## LuAP perovskite
r2SCAN results
bulk modulus K: 221 GPa